First-principles data

Calculations on CsCl-type IrGa in Pm-3m with PBE yield a mean linear thermal expansion coefficient at 300 K of 11.09 10⁻⁶/K, a mean Grüneisen parameter at 300 K of 2.632, a heat capacity at constant pressure at 300 K of 48.98 J/(mol K) and an entropy at 298.15 K of 73.08 J/(mol K). With PBEsol, we obtain for tetragonal BGaAs2 in P-4m2 a lowest optical phonon at the zone centre (negative if imaginary) of 107.8 cm⁻¹, a mean linear thermal expansion coefficient at 300 K of 5.595 10⁻⁶/K, a thermal expansion coefficient across the c axis at 300 K of 5.260 10⁻⁶/K, a thermal expansion coefficient along the c axis at 300 K of 6.264 10⁻⁶/K, a mean Grüneisen parameter at 300 K of 0.824 and a heat capacity at constant pressure at 300 K of 84.32 J/(mol K).